first-order quasi-harmonic phonons in HSE06 (with r²SCAN's k-mesh correction) gives double perovskite La<sub>2</sub>MgTiO<sub>6</sub> an α<sub>L</sub> (directional avg., 300 K, HSE06) of 8.5 ppm/K, a mean linear thermal expansion coefficient from 300 to 1000 K calculated with HSE06 of 9.9 ppm/K, a thermodynamic Grüneisen parameter at room temperature calculated with the HSE06 hybrid functional of 1.43, an isochoric temperature derivative of pressure at room temperature from the HSE06 hybrid functional of 3.85 MPa/K, a HSE06 bulk modulus (Reuss average) at room temperature of 149.4 GPa and a specific heat at constant pressure at room temperature calculated with HSE06 of 201 J/(mol K).
r2SCAN meta-GGA gives tetragonal ZrTiN<sub>2</sub> in P4/mmm a S<sub>vib</sub>(50 K) of 2.4 J/(mol K), a S<sub>vib</sub>(100 K) of 14.8 J/(mol K), a S<sub>vib</sub>(200 K) of 46.4 J/(mol K), a S<sub>vib</sub>(298 K) of 74.4 J/(mol K), a S<sub>vib</sub>(600 K) of 135.2 J/(mol K) and a S<sub>vib</sub>(1000 K) of 184.0 J/(mol K).
r2SCAN meta-GGA predicts that rhombohedral Sc<sub>3</sub>Ni<sub>4</sub> in R-3 has an energy above the convex hull of 64 meV atom⁻¹, a cohesive energy (E<sub>coh</sub>) of 4.80 eV per atom, a D(E<sub>F</sub>) of 0.49 per eV per atom, an unrenormalized Sommerfeld coefficient γ<sub>0</sub> of 8.19 mJ/(mol K²) and a ρ of 5.89 g/cm3.
PBEsol+DMFT gives cubic TiCo in Pm-3m (-3.6% strain along the [111] axis, no transverse cell relaxation) an electronic heat capacity coefficient of 8.756 mJ/(mol K²).
r2SCAN meta-GGA gives rhombohedral NiTa<sub>8</sub>C<sub>4</sub>S<sub>8</sub> in R-3m an energy above the convex hull of 18 meV atom⁻¹, a cohesive energy (E<sub>coh</sub>) of 6.84 eV per atom, a D(E<sub>F</sub>) of 0.21 per eV per atom, an unrenormalized Sommerfeld coefficient γ<sub>0</sub> of 10.5 mJ/(mol K²), a ρ of 9.35 g/cm3 and an E<sub>form</sub> (SOC) of -1.001 eV per atom.
r2SCAN meta-GGA predicts that hexagonal K<sub>5</sub>Ni<sub>3</sub>N<sub>3</sub> in P-62m has an energy above the convex hull of 0.0 meV atom⁻¹, a cohesive energy (E<sub>coh</sub>) of 3.11 eV per atom, a D(E<sub>F</sub>) of 0.27 per eV per atom, an unrenormalized Sommerfeld coefficient γ<sub>0</sub> of 7.2 mJ/(mol K²) and a ρ of 2.88 g/cm3.
r²SCAN+rVV10 gives triclinic C<sub>24</sub>H<sub>30</sub>N<sub>8</sub>NiO<sub>12</sub> in P-1 an energy above the convex hull of 350 meV atom⁻¹, a cohesive energy (E<sub>coh</sub>) of 4.68 eV per atom, a D(E<sub>F</sub>) of 0.12 per eV per atom, an unrenormalized Sommerfeld coefficient γ<sub>0</sub> of 21.0 mJ/(mol K²) and a ρ of 1.70 g/cm3.
r2SCAN meta-GGA gives amorphous Ta59Nb23Al18 (remark: a learned potential made the glass; some cells are partly ordered) a total DOS at the Fermi level of 0.75 per eV per atom and an unrenormalized Sommerfeld coefficient γ of 2.2 ×10⁻⁴ k_B/K per atom.
r2SCAN meta-GGA gives Sr2CaPd2 in P4/mbm an energy above the convex hull of 39 meV atom⁻¹, a cohesive energy (E<sub>coh</sub>) of 3.30 eV per atom, a D(E<sub>F</sub>) of 0.25 per eV per atom, an unrenormalized Sommerfeld coefficient γ<sub>0</sub> of 2.90 mJ/(mol K²) and a ρ of 4.99 g/cm3.
r²SCAN+rVV10 gives tetragonal Ba<sub>8</sub>Bi<sub>5</sub>As in I-4 an energy above the convex hull of 35 meV atom⁻¹, a cohesive energy (E<sub>coh</sub>) of 3.58 eV per atom, a D(E<sub>F</sub>) of 1.00 per eV per atom, an unrenormalized Sommerfeld coefficient γ<sub>0</sub> of 32.9 mJ/(mol K²), a ρ of 6.40 g/cm3 and an E<sub>form</sub> (SOC) of -1.212 eV per atom.
r2SCAN meta-GGA predicts that Zr2VPd in P4/mmm has an energy above the convex hull of 17 meV atom⁻¹, a cohesive energy (E<sub>coh</sub>) of 5.39 eV per atom, a D(E<sub>F</sub>) of 0.79 per eV per atom, an unrenormalized Sommerfeld coefficient γ<sub>0</sub> of 7.44 mJ/(mol K²) and a ρ of 7.60 g/cm3.
r²SCAN+rVV10 gives rhombohedral InGe<sub>6</sub>Se<sub>8</sub> in R-3 an energy above the convex hull of 117 meV atom⁻¹, a cohesive energy (E<sub>coh</sub>) of 3.46 eV per atom, a D(E<sub>F</sub>) of 0.38 per eV per atom, an unrenormalized Sommerfeld coefficient γ<sub>0</sub> of 13.3 mJ/(mol K²) and a ρ of 5.19 g/cm3.
r2SCAN meta-GGA predicts that orthorhombic Ta<sub>3</sub>Ag in Cmmm has an energy above the convex hull of 125 meV atom⁻¹, a cohesive energy (E<sub>coh</sub>) of 6.57 eV per atom, a D(E<sub>F</sub>) of 0.75 per eV per atom, an unrenormalized Sommerfeld coefficient γ<sub>0</sub> of 7.04 mJ/(mol K²), a ρ of 15.22 g/cm3 and an E<sub>form</sub> (SOC) of 0.119 eV per atom.
r²SCAN+rVV10 gives Rb4NaCe3S8 in R-3m an energy above the convex hull of 14 meV atom⁻¹, a cohesive energy (E<sub>coh</sub>) of 4.52 eV per atom, a D(E<sub>F</sub>) of 0.92 per eV per atom, an unrenormalized Sommerfeld coefficient γ<sub>0</sub> of 34.6 mJ/(mol K²) and a ρ of 3.81 g/cm3.
r²SCAN+rVV10 predicts that RaLaCl4 in C2/c has an energy above the convex hull of 29 meV atom⁻¹, a cohesive energy (E<sub>coh</sub>) of 4.61 eV per atom, a D(E<sub>F</sub>) of 0.06 per eV per atom, an unrenormalized Sommerfeld coefficient γ<sub>0</sub> of 0.84 mJ/(mol K²), a ρ of 4.57 g/cm3 and an E<sub>form</sub> (SOC) of -2.747 eV per atom.
r2SCAN meta-GGA gives YMn3Si2 in C2/m an energy above the convex hull of 44 meV atom⁻¹, a cohesive energy (E<sub>coh</sub>) of 4.36 eV per atom, a D(E<sub>F</sub>) of 0.68 per eV per atom, an unrenormalized Sommerfeld coefficient γ<sub>0</sub> of 9.60 mJ/(mol K²) and a ρ of 5.28 g/cm3.
r2SCAN meta-GGA predicts that orthorhombic WB has a S<sub>vib</sub>(50 K) of 2.4 J/(mol K), a S<sub>vib</sub>(100 K) of 10.8 J/(mol K), a S<sub>vib</sub>(200 K) of 27.0 J/(mol K), a S<sub>vib</sub>(298 K) of 40.4 J/(mol K), a S<sub>vib</sub>(600 K) of 70.0 J/(mol K) and a S<sub>vib</sub>(1000 K) of 94.2 J/(mol K). Experiment gives WB (tetragonal, I41/amd) a standard entropy of 33.1 J/(mol K) (298 K).
r2SCAN meta-GGA predicts that CaGaB3O7 in Cmme has a heat capacity C<sub>v</sub> at 50 K of 13 J/(mol K), a heat capacity C<sub>v</sub> at 100 K of 50 J/(mol K), a heat capacity C<sub>v</sub> at 200 K of 118 J/(mol K), a heat capacity C<sub>v</sub> at 298 K of 170 J/(mol K), a heat capacity C<sub>v</sub> at 600 K of 248 J/(mol K) and a heat capacity C<sub>v</sub> at 1000 K of 278 J/(mol K).
PET-OMAD-S (machine-learned potential) predicts that ordered In0.25Ga0.25Al0.5Sb in Amm2, No. 38 has a lowest zone-center optical phonon frequency (negative if imaginary) of 37.00 cm⁻¹, an orientation-averaged linear thermal expansion coefficient α<sub>L</sub>(300 K) of 7.455 ppm/K, a Grüneisen parameter at room temperature of 0.836, a C<sub>p</sub> at room temperature of 47.10 J/(mol K) and an entropy at 298.15 K of 74.32 J/(mol K).
r2SCAN meta-GGA predicts that rhombohedral CuMn<sub>3</sub>Sn<sub>2</sub>S<sub>8</sub> in R3m has an energy above the convex hull of 57 meV atom⁻¹, a cohesive energy (E<sub>coh</sub>) of 3.81 eV per atom, a D(E<sub>F</sub>) of 0.34 per eV per atom, an unrenormalized Sommerfeld coefficient γ<sub>0</sub> of 11.1 mJ/(mol K²), a ρ of 4.26 g/cm3 and an E<sub>form</sub> (SOC) of -0.687 eV per atom.
r2SCAN meta-GGA predicts that cubic Zn<sub>4</sub>B<sub>6</sub>O<sub>12</sub>Se in I-43m has a heat capacity C<sub>v</sub> at 50 K of 37 J/(mol K), a heat capacity C<sub>v</sub> at 100 K of 115 J/(mol K), a heat capacity C<sub>v</sub> at 200 K of 237 J/(mol K), a heat capacity C<sub>v</sub> at 298 K of 331 J/(mol K), a heat capacity C<sub>v</sub> at 600 K of 478 J/(mol K) and a heat capacity C<sub>v</sub> at 1000 K of 536 J/(mol K).
r2SCAN meta-GGA predicts that cubic Ta in Pm-3n has an energy above the convex hull of 26 meV atom⁻¹, a cohesive energy (E<sub>coh</sub>) of 7.94 eV per atom, a D(E<sub>F</sub>) of 0.48 per eV per atom, an unrenormalized Sommerfeld coefficient γ<sub>0</sub> of 1.13 mJ/(mol K²), a ρ of 16.24 g/cm3 and an E<sub>form</sub> (SOC) of 0.013 eV per atom. As measured, Ta (Im-3m) has a cohesive energy of 8.089 eV per atom (sublimation energy), a Sommerfeld coefficient of 6.15 mJ/(mol K²) and a density of 16600 kg/m³ (at STP).
r2SCAN meta-GGA gives cubic CsK<sub>4</sub>Hg<sub>3</sub>F<sub>12</sub> in Im-3 an energy above the convex hull of 75 meV atom⁻¹, a cohesive energy (E<sub>coh</sub>) of 3.00 eV per atom, a D(E<sub>F</sub>) of 0.75 per eV per atom, an unrenormalized Sommerfeld coefficient γ<sub>0</sub> of 35.4 mJ/(mol K²), a ρ of 4.68 g/cm3 and an E<sub>form</sub> (SOC) of -2.200 eV per atom.
r2SCAN meta-GGA gives CoRh3Sb4 in Pm an energy above the convex hull of 67 meV atom⁻¹, a cohesive energy (E<sub>coh</sub>) of 4.29 eV per atom, a D(E<sub>F</sub>) of 0.39 per eV per atom, an unrenormalized Sommerfeld coefficient γ<sub>0</sub> of 7.36 mJ/(mol K²), a ρ of 9.53 g/cm3 and an E<sub>form</sub> (SOC) of -0.377 eV per atom.